Calculated properties

formula	symmetry	method	result
Sn2Au2Ca	P4/nmm	r2SCAN	interband ε2 (0.5 eV) 66; interband ε2 (0.75 eV) 34; interband ε2 (1 eV) 20; interband ε2 (1.25 eV) 28; interband ε2 (1.5 eV) 14; interband ε2 (2 eV) 13
Cu2GeSeS2	Imm2	r2SCAN	interband ε2 (3 eV) 4.8; interband ε2 (5 eV) 7.1
Zr6P2S	C2/m	r2SCAN	interband ε2 (0.5 eV) 49; interband ε2 (0.75 eV) 39; interband ε2 (1 eV) 37; interband ε2 (1.25 eV) 34; interband ε2 (1.5 eV) 27; interband ε2 (2 eV) 19
Ga4Au3Cu4	P1	r2SCAN	interband ε2 (3 eV) 11; interband ε2 (5 eV) 5.6
RuFeCaB2	I-4m2	r2SCAN	interband ε2 (3 eV) 13; interband ε2 (5 eV) 7.0
SnAl5Ca3Ba2	P-6m2	r2SCAN	interband ε2 (0.5 eV) 19; interband ε2 (0.75 eV) 34; interband ε2 (1 eV) 41; interband ε2 (1.25 eV) 32; interband ε2 (1.5 eV) 26; interband ε2 (2 eV) 18
InTaRu2	P4/mmm	r2SCAN	interband ε2 (3 eV) 23; interband ε2 (5 eV) 17
Pt4Nd3	R-3	r2SCAN	interband ε2 (0.5 eV) 63; interband ε2 (0.75 eV) 37; interband ε2 (1 eV) 33; interband ε2 (1.25 eV) 30; interband ε2 (1.5 eV) 24; interband ε2 (2 eV) 23
NiLa3N	Pnma	r2SCAN	interband ε2 (0.5 eV) 60; interband ε2 (0.75 eV) 46; interband ε2 (1 eV) 35; interband ε2 (1.25 eV) 26; interband ε2 (1.5 eV) 16; interband ε2 (2 eV) 15
CrZn7	Fm-3m	r2SCAN	interband ε2 (0.5 eV) 104; interband ε2 (0.75 eV) 92; interband ε2 (1 eV) 83; interband ε2 (1.25 eV) 64; interband ε2 (1.5 eV) 49; interband ε2 (2 eV) 29
Nb5Ta4Ti2	P-1	r2SCAN	interband ε2 (3 eV) 17; interband ε2 (5 eV) 19
ordered Hg0.2Cd0.8O	I4/m	r2SCAN	interband ε2 (0.5 eV) 0.98; interband ε2 (0.75 eV) 0.19; interband ε2 (1 eV) 0.07; interband ε2 (1.25 eV) 0.06; interband ε2 (1.5 eV) 0.38; interband ε2 (2 eV) 2.8
Ti2Pt9Cu	P4/mmm	r2SCAN	interband ε2 (0.5 eV) 33; interband ε2 (0.75 eV) 37; interband ε2 (1 eV) 44; interband ε2 (1.25 eV) 50; interband ε2 (1.5 eV) 43; interband ε2 (2 eV) 41
Nb5Sc	Cmmm	r2SCAN	interband ε2 (0.5 eV) 144; interband ε2 (0.75 eV) 87; interband ε2 (1 eV) 57; interband ε2 (1.25 eV) 41; interband ε2 (1.5 eV) 24; interband ε2 (2 eV) 15
Mg	I4/mmm	r2SCAN	interband ε2 (0.5 eV) 23; interband ε2 (0.75 eV) 102; interband ε2 (1 eV) 89; interband ε2 (1.25 eV) 29; interband ε2 (1.5 eV) 14; interband ε2 (2 eV) 6.3
RhZr5Sb3	P63/mcm	r2SCAN	interband ε2 (0.5 eV) 54; interband ε2 (0.75 eV) 39; interband ε2 (1 eV) 31; interband ε2 (1.25 eV) 28; interband ε2 (1.5 eV) 27; interband ε2 (2 eV) 22
La2SiTe	R-3m	r2SCAN+rVV10	interband ε2 (3 eV) 9.9; interband ε2 (5 eV) 8.9
CuCo2Ta	P4/mmm	r2SCAN	interband ε2 (3 eV) 29; interband ε2 (5 eV) 9.3
rhombohedral perovskite MnLaO3	-	r2SCAN+U	interband ε2 (3 eV) 1.1; interband ε2 (5 eV) 1.6
AuSb2	Pnnm	r2SCAN+rVV10	interband ε2 (3 eV) 14; interband ε2 (5 eV) 5.2
Pd5Sb2Te2	C2/m	r2SCAN	interband ε2 (3 eV) 7.8; interband ε2 (5 eV) 5.4
IrMgSi2	Cmcm	r2SCAN	interband ε2 (3 eV) 17; interband ε2 (5 eV) 10
ScHfN2	P63/mmc	r2SCAN	interband ε2 (3 eV) 2.6; interband ε2 (5 eV) 6.9
Rh12BaP6	R-3m	r2SCAN	interband ε2 (0.5 eV) 55; interband ε2 (0.75 eV) 46; interband ε2 (1 eV) 25; interband ε2 (1.25 eV) 21; interband ε2 (1.5 eV) 17; interband ε2 (2 eV) 17